La2Ni2InAl (Cm, monoclinic) by r²SCAN => ωp 2.91 eV, rms band velocity at the Fermi level 3.73 ×10⁵ m/s, ρ·λ 23.4 ×10⁻¹⁶ Ω m², minimum plasma energy ħω_p 2.57 eV, maximum plasma energy ħω_p 3.30 eV, ρλ product along the best axis 18.1 ×10⁻¹⁶ Ω m²
La2RhGa7 (P-4m2) by r²SCAN => ωp 3.25 eV, rms band velocity at the Fermi level 4.67 ×10⁵ m/s, ρ·λ 23.4 ×10⁻¹⁶ Ω m², minimum plasma energy ħω_p 2.41 eV, maximum plasma energy ħω_p 3.60 eV, ρλ product along the best axis 19.4 ×10⁻¹⁶ Ω m²
La2NiRh4Sn3 (P-4m2) by r²SCAN => ωp 2.80 eV, rms band velocity at the Fermi level 3.18 ×10⁵ m/s, ρ·λ 21.8 ×10⁻¹⁶ Ω m², minimum plasma energy ħω_p 1.89 eV, maximum plasma energy ħω_p 3.16 eV, ρλ product along the best axis 17.5 ×10⁻¹⁶ Ω m²
CeBeH5 (Imm2) by r²SCAN => ωp 1.20 eV, rms band velocity at the Fermi level 2.40 ×10⁵ m/s, ρ·λ 125 ×10⁻¹⁶ Ω m², minimum plasma energy ħω_p 1.08 eV, maximum plasma energy ħω_p 1.30 eV, ρλ product along the best axis 109 ×10⁻¹⁶ Ω m²
MoMn3N (Pm-3m, cubic) by r²SCAN => ωp 2.88 eV, rms band velocity at the Fermi level 2.82 ×10⁵ m/s, ρ·λ 17.8 ×10⁻¹⁶ Ω m²
Y3Rh2In4 (P-6, hexagonal) by r²SCAN => ωp 3.25 eV, rms band velocity at the Fermi level 4.03 ×10⁵ m/s, ρ·λ 20.3 ×10⁻¹⁶ Ω m², minimum plasma energy ħω_p 2.47 eV, maximum plasma energy ħω_p 4.42 eV, ρλ product along the best axis 10.3 ×10⁻¹⁶ Ω m²
BaIr3Si2 (P6/mmm, hexagonal) by r²SCAN => ωp 5.08 eV, rms band velocity at the Fermi level 7.44 ×10⁵ m/s, ρ·λ 16.1 ×10⁻¹⁶ Ω m², minimum plasma energy ħω_p 2.92 eV, maximum plasma energy ħω_p 7.76 eV, ρλ product along the best axis 7.76 ×10⁻¹⁶ Ω m²
Ti4V2C3S3 (C2/c, monoclinic) by r²SCAN => ωp 2.84 eV, rms band velocity at the Fermi level 3.12 ×10⁵ m/s, ρ·λ 19.9 ×10⁻¹⁶ Ω m², minimum plasma energy ħω_p 2.04 eV, maximum plasma energy ħω_p 3.17 eV, ρλ product along the best axis 16.1 ×10⁻¹⁶ Ω m²
MoRu3Ga2 (P4/mmm) by r²SCAN => ωp 5.41 eV, rms band velocity at the Fermi level 4.65 ×10⁵ m/s, ρ·λ 8.70 ×10⁻¹⁶ Ω m², minimum plasma energy ħω_p 3.55 eV, maximum plasma energy ħω_p 6.13 eV, ρλ product along the best axis 6.74 ×10⁻¹⁶ Ω m²
SrSnSb2 (I4/mcm, tetragonal) by r2SCAN+rVV10 => ωp 1.76 eV, rms band velocity at the Fermi level 5.15 ×10⁵ m/s, ρ·λ 87.8 ×10⁻¹⁶ Ω m², minimum plasma energy ħω_p 1.74 eV, maximum plasma energy ħω_p 1.76 eV, ρλ product along the best axis 82.7 ×10⁻¹⁶ Ω m²
Cu2AuSi (Pmmm, orthorhombic) by r²SCAN => ωp 7.40 eV, rms band velocity at the Fermi level 9.67 ×10⁵ m/s, ρ·λ 9.06 ×10⁻¹⁶ Ω m², minimum plasma energy ħω_p 7.00 eV, maximum plasma energy ħω_p 7.74 eV, ρλ product along the best axis 8.29 ×10⁻¹⁶ Ω m²
Sc2MgAu (P4/mmm) by r²SCAN => ωp 4.24 eV, rms band velocity at the Fermi level 4.33 ×10⁵ m/s, ρ·λ 13.0 ×10⁻¹⁶ Ω m², minimum plasma energy ħω_p 3.35 eV, maximum plasma energy ħω_p 4.62 eV, ρλ product along the best axis 10.8 ×10⁻¹⁶ Ω m²
Ti3Rh4In (R-3m, rhombohedral) by r²SCAN => ωp 3.22 eV, rms band velocity at the Fermi level 3.01 ×10⁵ m/s, ρ·λ 15.6 ×10⁻¹⁶ Ω m², minimum plasma energy ħω_p 2.98 eV, maximum plasma energy ħω_p 3.65 eV, ρλ product along the best axis 11.6 ×10⁻¹⁶ Ω m²
Sr3Cu4Zn4 (Immm, orthorhombic) by r²SCAN => ωp 4.75 eV, rms band velocity at the Fermi level 5.93 ×10⁵ m/s, ρ·λ 14.0 ×10⁻¹⁶ Ω m², minimum plasma energy ħω_p 4.47 eV, maximum plasma energy ħω_p 5.08 eV, ρλ product along the best axis 12.1 ×10⁻¹⁶ Ω m²
Ba7PdAg4 (Cm, monoclinic) by r²SCAN => ωp 1.93 eV, rms band velocity at the Fermi level 2.93 ×10⁵ m/s, ρ·λ 41.5 ×10⁻¹⁶ Ω m², minimum plasma energy ħω_p 1.76 eV, maximum plasma energy ħω_p 2.15 eV, ρλ product along the best axis 34.4 ×10⁻¹⁶ Ω m²
Pd21Sn2P6 (Fm-3m) by r²SCAN => ωp 1.50 eV, rms band velocity at the Fermi level 2.59 ×10⁵ m/s, ρ·λ 64.3 ×10⁻¹⁶ Ω m²
Ag3ZnGa6 (P-3m1, trigonal) by r²SCAN => ωp 7.23 eV, rms band velocity at the Fermi level 10.8 ×10⁵ m/s, ρ·λ 10.9 ×10⁻¹⁶ Ω m², minimum plasma energy ħω_p 5.66 eV, maximum plasma energy ħω_p 7.90 eV, ρλ product along the best axis 9.43 ×10⁻¹⁶ Ω m²
La2Rh4SnSb3 (P-4m2, tetragonal) by r²SCAN => ωp 3.70 eV, rms band velocity at the Fermi level 4.65 ×10⁵ m/s, ρ·λ 17.5 ×10⁻¹⁶ Ω m², minimum plasma energy ħω_p 2.45 eV, maximum plasma energy ħω_p 4.19 eV, ρλ product along the best axis 13.9 ×10⁻¹⁶ Ω m²
YHfAl (P4/nmm, tetragonal) by r²SCAN => ωp 2.70 eV, rms band velocity at the Fermi level 2.82 ×10⁵ m/s, ρ·λ 20.5 ×10⁻¹⁶ Ω m², minimum plasma energy ħω_p 2.38 eV, maximum plasma energy ħω_p 2.85 eV, ρλ product along the best axis 19.3 ×10⁻¹⁶ Ω m²
Zr2PdGa8 (P4/mmm, tetragonal) by r²SCAN => ωp 4.88 eV, rms band velocity at the Fermi level 7.60 ×10⁵ m/s, ρ·λ 16.4 ×10⁻¹⁶ Ω m², minimum plasma energy ħω_p 3.36 eV, maximum plasma energy ħω_p 5.49 eV, ρλ product along the best axis 13.3 ×10⁻¹⁶ Ω m²
Au7Al5 (C2/m, monoclinic) by r²SCAN => ωp 5.42 eV, rms band velocity at the Fermi level 8.27 ×10⁵ m/s, ρ·λ 14.9 ×10⁻¹⁶ Ω m², minimum plasma energy ħω_p 5.21 eV, maximum plasma energy ħω_p 5.74 eV, ρλ product along the best axis 13.2 ×10⁻¹⁶ Ω m²
FePd8 (I4/mmm, tetragonal) by r²SCAN => ωp 5.66 eV, rms band velocity at the Fermi level 4.88 ×10⁵ m/s, ρ·λ 9.53 ×10⁻¹⁶ Ω m², minimum plasma energy ħω_p 5.66 eV, maximum plasma energy ħω_p 5.68 eV, ρλ product along the best axis 9.31 ×10⁻¹⁶ Ω m²
Ca2IrPd3Ge4 (P-4m2, tetragonal) by r²SCAN => ωp 4.65 eV, rms band velocity at the Fermi level 6.48 ×10⁵ m/s, ρ·λ 15.3 ×10⁻¹⁶ Ω m², minimum plasma energy ħω_p 1.90 eV, maximum plasma energy ħω_p 5.53 eV, ρλ product along the best axis 10.8 ×10⁻¹⁶ Ω m²
CoCu (P3m1) by r²SCAN => ωp 6.75 eV, rms band velocity at the Fermi level 6.23 ×10⁵ m/s, ρ·λ 8.27 ×10⁻¹⁶ Ω m², minimum plasma energy ħω_p 5.79 eV, maximum plasma energy ħω_p 7.18 eV, ρλ product along the best axis 6.87 ×10⁻¹⁶ Ω m²
EuAuP (P6_3/mmc, hexagonal) by r²SCAN => ωp 1.59 eV, rms band velocity at the Fermi level 3.32 ×10⁵ m/s, ρ·λ 67.1 ×10⁻¹⁶ Ω m², minimum plasma energy ħω_p 1.11 eV, maximum plasma energy ħω_p 1.78 eV, ρλ product along the best axis 54.6 ×10⁻¹⁶ Ω m²
Sc2Ru12Si7 (P-6) by r²SCAN => ωp 1.99 eV, rms band velocity at the Fermi level 1.51 ×10⁵ m/s, ρ·λ 20.6 ×10⁻¹⁶ Ω m², minimum plasma energy ħω_p 1.22 eV, maximum plasma energy ħω_p 2.99 eV, ρλ product along the best axis 9.89 ×10⁻¹⁶ Ω m²
V5MoGe2 (P-4m2, tetragonal) by r²SCAN => ωp 2.85 eV, rms band velocity at the Fermi level 1.89 ×10⁵ m/s, ρ·λ 13.0 ×10⁻¹⁶ Ω m², minimum plasma energy ħω_p 2.48 eV, maximum plasma energy ħω_p 3.02 eV, ρλ product along the best axis 11.8 ×10⁻¹⁶ Ω m²
URu2Si2 (I4/mmm, tetragonal) by r²SCAN => ωp 3.61 eV, rms band velocity at the Fermi level 4.08 ×10⁵ m/s, ρ·λ 17.5 ×10⁻¹⁶ Ω m², minimum plasma energy ħω_p 3.15 eV, maximum plasma energy ħω_p 4.38 eV, ρλ product along the best axis 13.3 ×10⁻¹⁶ Ω m²
Nb14MoIn (P4/mmm, tetragonal) by r²SCAN => ωp 4.84 eV, rms band velocity at the Fermi level 3.62 ×10⁵ m/s, ρ·λ 8.57 ×10⁻¹⁶ Ω m², minimum plasma energy ħω_p 4.81 eV, maximum plasma energy ħω_p 4.90 eV, ρλ product along the best axis 8.06 ×10⁻¹⁶ Ω m²
Mg2Pd3 (P4/mmm, tetragonal) by r²SCAN => ωp 5.50 eV, rms band velocity at the Fermi level 7.28 ×10⁵ m/s, ρ·λ 12.8 ×10⁻¹⁶ Ω m², minimum plasma energy ħω_p 4.47 eV, maximum plasma energy ħω_p 5.95 eV, ρλ product along the best axis 11.0 ×10⁻¹⁶ Ω m²
Fe3Ni12Al (P4/mmm, tetragonal) by r²SCAN => ωp 5.07 eV, rms band velocity at the Fermi level 4.57 ×10⁵ m/s, ρ·λ 11.2 ×10⁻¹⁶ Ω m², minimum plasma energy ħω_p 4.69 eV, maximum plasma energy ħω_p 5.26 eV, ρλ product along the best axis 10.3 ×10⁻¹⁶ Ω m²
CoRu4Ir4 (I4/mmm, tetragonal) by r²SCAN => ωp 6.11 eV, rms band velocity at the Fermi level 4.80 ×10⁵ m/s, ρ·λ 6.94 ×10⁻¹⁶ Ω m², minimum plasma energy ħω_p 5.92 eV, maximum plasma energy ħω_p 6.47 eV, ρλ product along the best axis 6.09 ×10⁻¹⁶ Ω m²